Computed values

* TaK₂Br₆ (Fm3̄m, no. 225): LDA cell volume 1007 Å³, number of formula units Z 4, volume per atom 27.97 Å³
* brookite TiO₂: PBE cell volume 263.9 Å³, number of formula units Z 8
* CsYMgI6 (P312): r²SCAN+rVV10 cell volume 430.3 Å³, number of formula units Z 1, volume per atom 47.81 Å³
* InBNSb (P3m1, no. 156): PBE+D4 cell volume (4 atoms) 69.78 Å³
* ZnLa₂BaS₅ (I4/mcm, no. 140): r2SCAN cell volume 877.0 Å³, number of atoms in the cell 36
* Sc₅GeSe₂S₃ (C2/m, no. 12): HSE06 cell volume (22 atoms) 453.1 Å³, volume per atom 20.59 Å³
* HfZrO4 (P2/c): r2SCAN cell volume 170.2 Å³, number of atoms in the cell 12, volume per atom 14.18 Å³
* half-Heusler TiNiGe (F-43m): HSE06 cell volume 176.0 Å³, number of formula units Z 4
* HgCu5 (P-62m): BLYP cell volume (6 atoms) 83.27 Å³
* K3MoF6 (Fm-3m): MACE-MPA-0 (machine-learned potential) cell volume (Z = 4) 783.8 Å³, volume per atom 19.59 Å³
* cubic double perovskite WMgBa₂O₆: r²SCAN+D3 cell volume 528.4 Å³, number of formula units Z 4, volume per atom 13.21 Å³
* Y₂RaF₈ (C2/m, no. 12): r2SCAN cell volume (22 atoms) 318.1 Å³
* LaBiAl2O6 (P4/nbm): MACE-MPA-0 (machine-learned potential) cell volume (20 atoms) 223.6 Å³
* Zr₃CN₂ (Fmmm, no. 69): PBE cell volume 298.9 Å³, number of formula units Z 4
* Au₂AgSr₅ (I4/mcm, no. 140): r2SCAN cell volume 1100 Å³, number of atoms in the cell 32
* Zr3N2 (Immm): r2SCAN cell volume 146.5 Å³, number of formula units Z 2, volume per atom 14.65 Å³
* Mg₂Tb₃Na₂B₄ (P3̄m1, no. 164): r²SCAN+rVV10 cell volume (Z = 1) 213.8 Å³
* PbTh₂C₂ (C2/c, no. 15): r2SCAN cell volume (Z = 4) 449.6 Å³
* Cd₂BaRb₂Se₄ (C2/m, no. 12): PET-OMat-S (machine-learned potential) cell volume 636.4 Å³, number of formula units Z 2
* Ca₂SiSe₅ (Cm, no. 8): SevenNet-l3i5 (machine-learned potential) cell volume 431.0 Å³, number of atoms in the cell 16, volume per atom 26.94 Å³
* half-Heusler CoZrSb: r2SCAN cell volume 223.1 Å³, number of atoms in the cell 12
* Ta₃TiSi₂ (P2₁/m, no. 11): r2SCAN cell volume 194.3 Å³, number of formula units Z 2, volume per atom 16.19 Å³
* VCo3Ga2 (P4/mmm): PBEsol cell volume (Z = 1) 68.46 Å³
* ZnMgO₂ (R3̄m, no. 166): PBEsol cell volume (hexagonal axes, 12 atoms) 114.5 Å³, volume per atom 9.538 Å³